Simulation summary

According to the RPA on formation and cohesion (on r²SCAN's orbitals), zirconium titanium arsenide (ZrTiAs) in I4/mmm, #139 has a RPA atomization energy per atom of 5.50 eV/atom.

At the the RPA on formation and cohesion (on r²SCAN's orbitals) level, intermetallic TcRh3 in P63/mmc, #194 shows a RPA atomization energy per atom of 6.08 eV/atom and a formation energy E_f at the RPA level of -0.111 eV/atom.

According to the RPA on formation and cohesion (on r²SCAN's orbitals), YFe4Ge2 in P42/mnm has a RPA atomization energy per atom of 4.41 eV/atom and a formation energy E_f at the RPA level of -0.285 eV/atom.